DFT results

Formula; Space group; Theory; Volume of the unit cell (Z = 2) [Å³]
WPt2; P63/mmc; r²SCAN; 92.76
YBiV2O8; I-4m2; PET-OMAD-S (machine-learned potential); 327.9